First-principles data

BiInS₃ (space group No. 11), absolute temperature 300 K | r²SCAN+rVV10 | cubic forces at classical thermal displacements percent of harmonic 19 | four phonon percent of heat carrying phonons scattering 8 | tunnelling percent of conductivity 14